According to DFT-r2SCAN, the (001) surface of Co2RhPt [Cmcm] (slab: large) has a ΔE_O* (r2SCAN) of -0.01 eV.